{"formula": "Ba12Ru3MoO28", "sg": "P1, No. 1", "xc": "r²SCAN", "cell volume (44 atoms) [Å³]": 717.6}
{"formula": "SrCeN2", "sg": "R-3m, No. 166", "xc": "r²SCAN", "volume of the conventional unit cell (hexagonal axes, Z = 6) [Å³]": 421.7}